* intermetallic Sc₃ZrTc₈ (space group P3m1): r²SCAN with the coupling to phonons r2SCAN Sommerfeld coefficient 109.97 mJ/(mol K²)